Simulation summary

Calculations on Ag6MgMo10O33 (silver magnesium molybdenum oxide) (P1) with r²SCAN+U yield a formation energy relative to the convex hull of 51 meV atom⁻¹ and a density ρ of 5.25 g/cm³.

With r²SCAN+rVV10, we obtain for PdSnS4 (palladium tin sulfide) (P2/m) a formation energy relative to the convex hull of 54 meV atom⁻¹, an E_coh of 3.75 eV atom⁻¹, a density ρ of 4.57 g/cm³ and a formation energy E_f calculated with spin–orbit coupling (SOC) of -0.376 eV atom⁻¹.

Calculations on Cs2CeInBr6 (Pmmn) with r²SCAN+U yield a formation energy relative to the convex hull of 40 meV atom⁻¹ and a density ρ of 3.71 g/cm³.

With r2SCAN meta-GGA, we obtain for KIn3S5 (potassium indium sulfide) (C2/m) a formation energy relative to the convex hull of 0.0 meV atom⁻¹, an E_coh of 3.48 eV atom⁻¹ and a density ρ of 4.15 g/cm³.

Calculations on KHgBe2F8 (C2/m) with r2SCAN meta-GGA yield a formation energy relative to the convex hull of 78 meV atom⁻¹, an E_coh of 3.97 eV atom⁻¹, a density ρ of 3.95 g/cm³ and a formation energy E_f calculated with spin–orbit coupling (SOC) of -2.645 eV atom⁻¹.

Calculations on SrP (P-62m) with r²SCAN+rVV10 yield a formation energy relative to the convex hull of 0.0 meV atom⁻¹, an E_coh of 4.00 eV atom⁻¹ and a density ρ of 3.50 g/cm³.

Calculations on Li2CoFeO4 (lithium cobalt iron oxide) (C2/c) with r²SCAN+U yield a formation energy relative to the convex hull of 92 meV atom⁻¹ and a density ρ of 4.44 g/cm³.

Calculations on Ca2TaWO6 (calcium tantalum tungsten oxide) (P21/c) with r²SCAN+U yield a formation energy relative to the convex hull of 65 meV atom⁻¹ and a density ρ of 7.32 g/cm³.